Computed values

Formula, Space group, Method, Remark, Result
AuCrF3, P1, r2SCAN+U, -, cell volume V (75 atoms) 981.8 Å³; volume per atom 13.09 Å³
orthorhombic Cu3NbSe2Te2, Cmm2, GGA-PBEsol, -, volume of the conventional unit cell 376.7 Å³; number of formula units Z 2; volume per atom 23.54 Å³
W2IrB6, Cmcm, GGA-PBE, -, unit cell volume (Z = 4) 340.2 Å³; volume per atom 9.450 Å³
tetragonal Pd3Ti, I4/mmm, HISS, -, unit cell volume (Z = 2) 117.6 Å³; volume per atom 14.70 Å³
tetragonal Mg2Y, I4/mmm, DFT-LDA, -, unit cell volume (Z = 2) 145.7 Å³
rhombohedral BiS2Tl, R-3m, r2SCAN+rVV10, -, unit cell volume (hexagonal axes) 321.0 Å³; number of atoms in the cell 12
tetragonal CuMg4O5, I4/m, r2SCAN+U+rVV10, -, unit cell volume 185.6 Å³; number of atoms in the cell 20
tetragonal ordered Ge0.8Si0.2, I-4m2, DFT-LDA, -, unit cell volume 426.5 Å³; number of atoms in the cell 20
monoclinic CSi6Sn, Cm, HSE, -, unit cell volume (Z = 2) 299.2 Å³; volume per atom 18.70 Å³
orthorhombic Mn3NSn, Cmcm, r²SCAN, doubtful: it relaxed to a cell whose proportions differ from the given one's by over 8%, unit-cell volume (Z = 4) 286.8 Å³
triclinic Cu8PbPt6Sn, P-1, r²SCAN, -, unit-cell volume (16 atoms) 229.4 Å³
rock-salt NY, -, r2SCAN+rVV10, -, unit-cell volume (8 atoms) 116.5 Å³
tetragonal Nb2Zn, I4/mcm, GGA-PBEsol, -, unit cell volume 196.0 Å³; number of formula units Z 4; volume per atom 16.33 Å³
hexagonal Cu2Y, P6/mmm, r²SCAN, -, unit cell volume (3 atoms) 54.57 Å³; volume per atom 18.19 Å³
Ti3SnC4, P-43m, DFT-LDA, -, unit-cell volume (Z = 1) 106.3 Å³
monoclinic IMgSbTe2, C2/m, GGA-PBEsol, -, volume of the unit cell (20 atoms) 633.1 Å³